When Mg2InPN4 (Pmn21, No. 31) is calculated with r²SCAN, the NLO coefficient d_powder is 2.27 pm/V, the largest nonlinear optical coefficient d with fundamental and second harmonic polarised in the same direction is 3.36 pm/V and the Miller's ratio is 0.045 pm/V.
We ran r²SCAN on Zn2TeS (Cm) and found that its NLO coefficient d_powder is 21.4 pm/V, its largest nonlinear optical coefficient d with fundamental and second harmonic polarised in the same direction is 33.3 pm/V and its Miller's ratio is 0.112 pm/V.
We ran r²SCAN on Ba5(PO4)3F (P63/m, No. 176) and found that its NLO coefficient d_powder is 0.00 pm/V and its largest nonlinear optical coefficient d with fundamental and second harmonic polarised in the same direction is 0.00 pm/V.
When RhSbSe (P213, No. 198) is calculated with r²SCAN, the NLO coefficient d_powder is 13.0 pm/V, the largest nonlinear optical coefficient d with fundamental and second harmonic polarised in the same direction is 17.8 pm/V, the refractive index (RI) is 4.435 and the Miller's ratio is 0.002 pm/V.
When BaLaMgNbO6 (F-43m) is calculated with r²SCAN, the NLO coefficient d_powder is 5.02 pm/V, the largest nonlinear optical coefficient d with fundamental and second harmonic polarised in the same direction is 6.85 pm/V, the refractive index (RI) is 2.16 and the Miller's ratio is 0.102 pm/V.
When wurtz-stannite Li2CdSiS4 is calculated with r²SCAN, the NLO coefficient d_powder is 3.76 pm/V, the largest nonlinear optical coefficient d with fundamental and second harmonic polarised in the same direction is 7.11 pm/V and the Miller's ratio is 0.100 pm/V.
We ran r²SCAN on Y3TaO7 (C2221) and found that its NLO coefficient d_powder is 0.13 pm/V, its largest nonlinear optical coefficient d with fundamental and second harmonic polarised in the same direction is 0.18 pm/V and its Miller's ratio is 0.004 pm/V.
We ran r²SCAN on MgIn2HfO6 (R3) and found that its NLO coefficient d_powder is 1.80 pm/V, its largest nonlinear optical coefficient d with fundamental and second harmonic polarised in the same direction is 2.50 pm/V and its Miller's ratio is 0.063 pm/V.
When SrBi2Ta2O9 (Cmc21, No. 36) is calculated with r²SCAN, the NLO coefficient d_powder is 1.79 pm/V, the largest nonlinear optical coefficient d with fundamental and second harmonic polarised in the same direction is 3.45 pm/V and the Miller's ratio is 0.041 pm/V.
We ran r²SCAN on C6H15NO8 (P21, No. 4) and found that its NLO coefficient d_powder is 0.34 pm/V, its largest nonlinear optical coefficient d with fundamental and second harmonic polarised in the same direction is 0.55 pm/V and its Miller's ratio is 0.125 pm/V.
When La2Be2GeO7 (P-421m) is calculated with r²SCAN, the NLO coefficient d_powder is 0.37 pm/V, the largest nonlinear optical coefficient d with fundamental and second harmonic polarised in the same direction is 0.50 pm/V and the Miller's ratio is 0.020 pm/V.